DFT results

1. Ca3PCl3 (Pm-3m): r²SCAN and r²SCAN+rVV10 ε_∞ 4.07, ε_ion 5.00, refractive index (RI) 2.02, double refraction 0.000, electronic zero-frequency reflectivity R(0) 0.114, optical polarizability 21.8 Å³ per formula unit